First-principles data

When Au7Pd5 (C2/m) is calculated with r²SCAN, the real part of the dielectric function at 633 nm is -7.8 and the imaginary part of the relative permittivity at 633 nm is 17.
We ran r²SCAN on O6Os2Rb beta-pyrochlore and found that its real part of the dielectric function at 633 nm is -3.2 and its imaginary part of the relative permittivity at 633 nm is 3.7.
When LaRhSi2 (P21/m) is calculated with r²SCAN, the real part of the dielectric function at 633 nm is 4.7 and the imaginary part of the relative permittivity at 633 nm is 16.
When MoSnTi2 (P4/mmm) is calculated with r²SCAN, the real part of the dielectric function at 633 nm is 9.3 and the imaginary part of the relative permittivity at 633 nm is 33.
When Cu4GeZn2 (Cmmm) is calculated with r²SCAN, the real part of the dielectric function at 633 nm is -18 and the imaginary part of the relative permittivity at 633 nm is 16.
When HfSb2Zr2 (P4/mbm) is calculated with r²SCAN, the real part of the dielectric function at 633 nm is 1.1 and the imaginary part of the relative permittivity at 633 nm is 19.
We ran r²SCAN on CaCuLaRh (Amm2) and found that its real part of the dielectric function at 633 nm is -1.9 and its imaginary part of the relative permittivity at 633 nm is 19.
We ran r²SCAN on BIrLaN (P4/nmm) and found that its real part of the dielectric function at 633 nm is 8.7 and its imaginary part of the relative permittivity at 633 nm is 11.
When B4Mo3Ti (Amm2) is calculated with r²SCAN, the real part of the dielectric function at 633 nm is -0.04 and the imaginary part of the relative permittivity at 633 nm is 23.
When Sc2MgGa (Fm-3m) is calculated with r²SCAN, the real part of the dielectric function at 633 nm is -4.9 and the imaginary part of the relative permittivity at 633 nm is 22.
When RhTaTi3 (C2/m) is calculated with r²SCAN, the real part of the dielectric function at 633 nm is -4.7 and the imaginary part of the relative permittivity at 633 nm is 25.
We ran r²SCAN on Cu2Ga2Ni5 (C2/m) and found that its real part of the dielectric function at 633 nm is -8.8 and its imaginary part of the relative permittivity at 633 nm is 17.